crystal, functional, remark, maximum zone-center phonon frequency (no LO-TO splitting) [cm-1]
B2 ScCo, DFT (r2SCAN), without LO-TO splitting, 229